First-principles data

CaAl4O7 [C2/c], at 300 K by DFT-r2SCAN => frequency ω at which the normalized cumulative κL of 100 nm grains reaches 50% 111 1/cm, frequency ω at which the normalized cumulative κL of 100 nm grains reaches 90% 409 1/cm
LaAu2(SO4)4 [C2/m], at 600 K by DFT-r2SCAN => frequency ω at which the normalized cumulative κL of 100 nm grains reaches 50% 45 1/cm, frequency ω at which the normalized cumulative κL of 100 nm grains reaches 90% 431 1/cm
EuIBr [Pnma], at 600 K by r²SCAN+rVV10 => frequency ω at which the normalized cumulative κL of 100 nm grains reaches 50% 37 1/cm, frequency ω at which the normalized cumulative κL of 100 nm grains reaches 90% 75 1/cm
monoclinic SbF5 [#15], calculated at 300 K by r²SCAN+rVV10 => frequency ω at which the normalized cumulative κL of 100 nm grains reaches 50% 70 1/cm, frequency ω at which the normalized cumulative κL of 100 nm grains reaches 90% 284 1/cm
trigonal SrMnIrO6 [#149], calculated at 600 K by r²SCAN+U => frequency ω at which the normalized cumulative κL of 100 nm grains reaches 50% 73 1/cm, frequency ω at which the normalized cumulative κL of 100 nm grains reaches 90% 218 1/cm
Ca3YRhO6 [R-3c], at 600 K by DFT-r2SCAN => frequency ω at which the normalized cumulative κL of 100 nm grains reaches 50% 89 1/cm, frequency ω at which the normalized cumulative κL of 100 nm grains reaches 90% 305 1/cm
trigonal MgZrTeO6 [#163], calculated at 300 K by DFT-r2SCAN => frequency ω at which the normalized cumulative κL of 100 nm grains reaches 50% 97 1/cm, frequency ω at which the normalized cumulative κL of 100 nm grains reaches 90% 310 1/cm
alpha-HfNBr, calculated at 600 K by r²SCAN+rVV10 => frequency ω at which the normalized cumulative κL of 100 nm grains reaches 50% 109 1/cm, frequency ω at which the normalized cumulative κL of 100 nm grains reaches 90% 539 1/cm
tetragonal AgBO2 [#122], calculated at 300 K by DFT-r2SCAN => frequency ω at which the normalized cumulative κL of 100 nm grains reaches 50% 212 1/cm, frequency ω at which the normalized cumulative κL of 100 nm grains reaches 90% 456 1/cm
rhombohedral RhF3 [#167], calculated at 300 K by DFT-r2SCAN => frequency ω at which the normalized cumulative κL of 100 nm grains reaches 50% 97 1/cm, frequency ω at which the normalized cumulative κL of 100 nm grains reaches 90% 187 1/cm
trigonal FeInF6 [#163], calculated at 600 K by r²SCAN+U => frequency ω at which the normalized cumulative κL of 100 nm grains reaches 50% 57 1/cm, frequency ω at which the normalized cumulative κL of 100 nm grains reaches 90% 220 1/cm
low-temperature libethenite (Cu2(PO4)(OH)), calculated at 300 K by DFT-r2SCAN => frequency ω at which the normalized cumulative κL of 100 nm grains reaches 50% 64 1/cm, frequency ω at which the normalized cumulative κL of 100 nm grains reaches 90% 319 1/cm
orthorhombic BaZn2Si2O7 [#63], calculated at 300 K by DFT-r2SCAN => frequency ω at which the normalized cumulative κL of 100 nm grains reaches 50% 58 1/cm, frequency ω at which the normalized cumulative κL of 100 nm grains reaches 90% 159 1/cm
Rb2ThF6 [P-62m], at 300 K by DFT-r2SCAN => frequency ω at which the normalized cumulative κL of 100 nm grains reaches 50% 60 1/cm, frequency ω at which the normalized cumulative κL of 100 nm grains reaches 90% 226 1/cm
AgMg2GaS4 [I-42m], at 300 K by DFT-r2SCAN => frequency ω at which the normalized cumulative κL of 100 nm grains reaches 50% 81 1/cm, frequency ω at which the normalized cumulative κL of 100 nm grains reaches 90% 194 1/cm
double perovskite NiMnSc2O6, calculated at 600 K by r²SCAN+U => frequency ω at which the normalized cumulative κL of 100 nm grains reaches 50% 99 1/cm, frequency ω at which the normalized cumulative κL of 100 nm grains reaches 90% 369 1/cm
β-MnO2 [P42/mnm], at 300 K by r²SCAN+U => frequency ω at which the normalized cumulative κL of 100 nm grains reaches 50% 199 1/cm, frequency ω at which the normalized cumulative κL of 100 nm grains reaches 90% 355 1/cm
triclinic Na2Mg(SeO4)2·2H2O [#2], calculated at 300 K by DFT-r2SCAN => frequency ω at which the normalized cumulative κL of 100 nm grains reaches 50% 63 1/cm, frequency ω at which the normalized cumulative κL of 100 nm grains reaches 90% 206 1/cm
MgSn2Se4 [C2/m], at 300 K by r²SCAN+rVV10 => frequency ω at which the normalized cumulative κL of 100 nm grains reaches 50% 41 1/cm, frequency ω at which the normalized cumulative κL of 100 nm grains reaches 90% 115 1/cm
orthorhombic MnScGaS4 [#62], calculated at 300 K by DFT-r2SCAN => frequency ω at which the normalized cumulative κL of 100 nm grains reaches 50% 55 1/cm, frequency ω at which the normalized cumulative κL of 100 nm grains reaches 90% 166 1/cm
orthorhombic MgGaF5 [#20], calculated at 600 K by DFT-r2SCAN => frequency ω at which the normalized cumulative κL of 100 nm grains reaches 50% 74 1/cm, frequency ω at which the normalized cumulative κL of 100 nm grains reaches 90% 255 1/cm
Zn3ScGaO6 [R3m], at 600 K by DFT-r2SCAN => frequency ω at which the normalized cumulative κL of 100 nm grains reaches 50% 100 1/cm, frequency ω at which the normalized cumulative κL of 100 nm grains reaches 90% 239 1/cm